Computed values

| Compound | Symmetry | System | Functional | Optical dielectric constant (AMSET input) |
|---|---|---|---|---|
| sulvanite Cu3NbTe4 | P-43m | temperature: 600, bands: hse06, carriers: electrons, doping: 19 | perturbation theory (r²SCAN) | 8.9 |
| Zn2Sn2Sb3P | C2 | - | perturbation theory (r²SCAN) | 15.9 |
| In1 S4 Sb1 | P2/m | - | perturbation theory (r²SCAN) | 7.6 |
| Al2 Mg1 Sb4 Sn1 | I-4 | temperature: 600, bands: hse06, carriers: electrons, doping: 19 | perturbation theory (r²SCAN) | 11.7 |
| Be3P2 (beryllium phosphide) | P2_13 | temperature: 300, bands: hse06, carriers: electrons, doping: 19 | perturbation theory (r²SCAN) | 10.6 |